DFT results

We ran r2SCAN+rVV10 on TiS2Cl2 (No. 12) and found that its shortest S–S bond length is 2.02 Å and its closest Ti–Cl contact distance is 2.41 Å.